Computed values

Q: What does r²SCAN give for rhombohedral Mg₂CuZn₃ [R3̄m]?
A: The total magnetic moment per formula unit is 0.00 μB.

Q: What does AM05 give for hexagonal MnZn₃ [P6₃/mmc]?
A: The total magnetic moment per formula unit is 3.17 μB.

Task: estimate the HSE result for MnNi4Si5Ge [Cm] (remark: another spin order may be lower).
Answer: total magnetic moment per formula unit 4.43 μB

Q: What does DFT-LDA give for cubic SrVO₃ (remark: doubtful)?
A: The total magnetic moment per formula unit is 0.24 μB.

Task: estimate the HSE06+D3 result for orthorhombic BaCuScTe₂S [Cmcm].
Answer: total magnetic moment per formula unit 0.00 μB

Q: What does DFT-LDA give for hexagonal Mg₂EuCu₉ [P6₃/mmc] (remark: other calculations of this phase find no net moment)?
A: The total magnetic moment per formula unit is 6.95 μB.

Task: estimate the r²SCAN result for wurtzite MnN.
Answer: total magnetic moment per formula unit 0.00 μB

Task: estimate the PBE+U result for trigonal K₂In₂Cr₂O₇ [P3̄m1].
Answer: total magnetic moment per formula unit 0.00 μB

Q: What does r²SCAN give for rhombohedral TlHf₅N₄ [R3̄m]?
A: The total magnetic moment per formula unit is 0.00 μB.

Task: estimate the r2SCAN+rVV10 result for cubic CaHF [F4̄3m].
Answer: total magnetic moment per formula unit 0.00 μB

Task: estimate the PBEsol+SOC result for Na2CrOCl5 [Cm] (remark: another spin order may be lower).
Answer: total magnetic moment per formula unit 1.00 μB

Q: What does r2SCAN+U give for monoclinic Mg₂CrTi₂O₈ [P2₁/c] (remark: the magnetic order is undecided)?
A: The total magnetic moment per formula unit is 2.00 μB.

Task: estimate the r²SCAN result for matlockite-type SrBrF.
Answer: total magnetic moment per formula unit 0.00 μB

Task: estimate the r2SCAN+U result for Bi16ZnNi7O48 [C2/m] (remark: the magnetic order is undecided).
Answer: total magnetic moment per formula unit 1.98 μB

Q: What does GGA-PBEsol give for monoclinic AuSbTe [C2/m]?
A: The total magnetic moment per formula unit is 0.00 μB.

Task: estimate the r2SCAN+U result for tetragonal CrVAsO₆ [P4₂nm].
Answer: total magnetic moment per formula unit 0.00 μB

Task: estimate the r²SCAN result for rhombohedral Mn₄Co₈Ga₃As [R3̄m].
Answer: total magnetic moment per formula unit 18.77 μB

Q: What does r²SCAN give for cubic Os₂TiGe [Fm3̄m]?
A: The total magnetic moment per formula unit is 0.00 μB.

Task: estimate the r²SCAN result for monoclinic K₂(BF₄)F₂ [Cm].
Answer: total magnetic moment per formula unit 0.00 μB

Q: What does DFT-LDA give for monoclinic Mn₆S₄SeTe [Cm] (remark: not the ground state)?
A: The total magnetic moment per formula unit is 29.14 μB.

Q: What does vdW-DF give for rhombohedral CaV₄O₈ [R3̄m] (remark: another spin order may be lower)?
A: The total magnetic moment per formula unit is 5.65 μB.

Task: estimate the GGA-PBE result for RuCoAgAl [F-43m] (remark: another spin order may be lower).
Answer: total magnetic moment per formula unit 1.91 μB

Task: estimate the r²SCAN result for Mn2GeS4 [Pnma].
Answer: total magnetic moment per formula unit 0.00 μB

Q: What does r2SCAN+rVV10 give for monoclinic BaGdCl₅ [C2/c]?
A: The total magnetic moment per formula unit is 7.0 μB.